formula  space group  functional  result
Au3Ca2Ba  Cmcm, no. 63  GGA-PBE  unit cell volume 696.0 Å³; number of formula units Z 4
Ti4PbSiC2  P-6m2  MS1  unit-cell volume (Z = 1) 113.6 Å³; volume per atom 14.20 Å³
RhV3Nb2  P63/mmc, no. 194  r²SCAN  volume of the unit cell 181.4 Å³; number of formula units Z 2
PdKCsI2Cl2  P2/m, no. 10  GGA-PBEsol  unit cell volume (7 atoms) 251.7 Å³
TaHfSe2Te2  C2/m, no. 12  r²SCAN+D3(BJ)  unit cell volume 626.0 Å³; number of atoms in the cell 24
Pd10YSr  Pmmm, no. 47  r²SCAN  unit-cell volume 217.7 Å³; number of formula units Z 1
TaNb2RuN4  Pmm2  GGA-PBEsol  unit cell volume (8 atoms) 83.57 Å³
Gd4Rb3CsSe8  R-3m, no. 166  MACE-MPA-0 (machine-learned potential)  unit-cell volume (hexagonal axes) 1568 Å³; number of formula units Z 3
HgAg2SiTeSe3  Pmn21, no. 31  MACE-MPA-0 (machine-learned potential)  unit cell volume 452.5 Å³; number of formula units Z 2
HgCs2I2F2  I4/mmm, no. 139  r²SCAN+rVV10  unit cell volume 441.0 Å³; number of formula units Z 2
PbSnBeSe3  P21/m  SOGGA  cell volume (Z = 2) 305.0 Å³
Fe2Mg9Ca  P6/mmm, no. 191  MACE-MPA-0 (machine-learned potential)  volume of the unit cell (Z = 1) 258.3 Å³
PbSnCuSe3  P21/m  GGA-PBEsol  unit-cell volume 291.4 Å³; number of formula units Z 2
InAlN2  P-4m2, no. 115  r²SCAN  unit-cell volume 51.17 Å³; number of formula units Z 1
GaB4P4Sb  Imm2, no. 44  HSE12s  conventional cell volume 285.4 Å³; number of atoms in the cell 20; volume per atom 14.27 Å³
α-AsS  -  r²SCAN+D3(BJ)  unit-cell volume (Z = 16) 797.7 Å³
LaCuTe2  P3m1  r²SCAN  conventional cell volume 123.1 Å³; number of formula units Z 1; volume per atom 30.78 Å³
Ta4Al  I4/m  r²SCAN+D3(BJ)  unit cell volume 175.7 Å³; number of atoms in the cell 10
BaCu2HfTe4  I222  PET-OMAD-S (machine-learned potential)  unit cell volume (Z = 2) 495.3 Å³
ScNdSb  I4/mmm, no. 139  r²SCAN  cell volume 339.8 Å³; number of atoms in the cell 12
Ba3MnSb2O6  P-3m1  GGA-PBEsol  unit-cell volume 200.4 Å³; number of formula units Z 1
ordered SnS0.25Se0.5Te0.25  P4/mmm, no. 123  r²SCAN  unit cell volume 223.6 Å³; number of atoms in the cell 8
B10N8AsP  C222, no. 21  r²SCAN  volume of the unit cell 282.2 Å³; number of atoms in the cell 40; volume per atom 7.056 Å³
TaS2  P63mc, no. 186  rev-vdW-DF2  unit cell volume (6 atoms) 116.8 Å³